Computed values

According to r²SCAN+rVV10, W2TeSe3 in P3m1 (temperature: 300) has a r2SCAN BTE lattice thermal conductivity along c at room temperature of 1.75 W m-1 K-1.
At the HSE06 level, WV2 in Fd-3m shows a theoretical E$_{gap}$ of 0.0 eV.
At the r²SCAN level, Mg31Ru32AsP32 in Cm shows a net magnetization of 0.0 μB/atom.
According to r²SCAN, Ga$_{2}$LaPd$_{2}$Y in P$\bar{3}$m1 has a mean atomic volume of 21 Å³/atom.
According to r²SCAN+rVV10 with HSE06 band edges, nitrogen at the selenium position in ordered Mg$_{0.2}$Cd$_{0.8}$Se in I$\bar{4}$ (Wyckoff position 8g (0.1, 0.8, 0.76), chemical potential limit giving the lowest defect formation energy) has a formation energy with the Fermi level at midgap of 2.74 eV.
According to SevenNet-0 (machine-learned potential), ordered CoGa$_{0.75}$Al$_{0.25}$ in P4/mmm (remark: without LO-TO splitting) has an ω$_{max}$(Γ) of 312 cm-1.
According to r²SCAN, Y4Pd3Pt in Pmm2 has a Fermi-level DOS projected onto Y 4d orbitals (per eV per Y atom) of 0.84, a Fermi-level DOS projected onto Pd 4d orbitals (per eV per Pd atom) of 0.11 and a Fermi-level DOS projected onto Pt 5d orbitals (per eV per Pt atom) of 0.13.
At the r²SCAN level, Ag$_{6}$F$_{12}$In in R$\bar{3}$ shows an energy separation between the spin-up and spin-down valence band maxima of 0.38 eV and a conduction band edge splitting ΔE$_{c}$ between spin channels of 1.90 eV.
At the HSE06 level, LiNSeTh in R$\bar{3}$m shows a theoretical smallest valence-to-conduction band gap at the same k-point of 2.906 eV.
At the HSE06 level, CH$_{3}$ON$_{5}$ in Cc shows a theoretical E$_{gap}$ of 4.5 eV.
At the r²SCAN level, the (331) FeHfTe surface in F$\bar{4}$3m (non-spin-polarized) (remark: may be polar) shows a surface energy per unit area of 1.7 J m-2.
At the r²SCAN+rVV10 level, Ti$_{6}$O(0001) [P$\bar{3}$1c] covered by Sb$_{2}$Te(0001) [P$\bar{3}$m1] shows a work of separation W$_{sep}$ of 2.28 J m-2, a shortest nearest-neighbor distance across the interface of 2.72 Å and a CPD of -0.07 eV.